First-principles data

| Crystal | Symmetry | System | Functional | Unrelaxed formation energy [eV] | Change of net moment [μB] |
|---|---|---|---|---|---|
| Ba4GaSbO8 | Cmmm | neutral Ga vacancy, gallium-rich environment | r2SCAN meta-GGA | 9.70 | 3 |
| Mn4GaGeC2 | P-6m2 | neutral Ge vacancy, Ge-rich | r2SCAN meta-GGA | 1.06 | 2.6 |
| Co7NiSi16 | Fm-3m | neutral Ni vacancy, Ni-rich | r2SCAN meta-GGA | 2.59 | 0.0 |
| Ta3S2 | Aem2 | neutral S vacancy, site 8d at 0.17 0.04 0.88, S-rich | r2SCAN meta-GGA | 3.65 | 0.0 |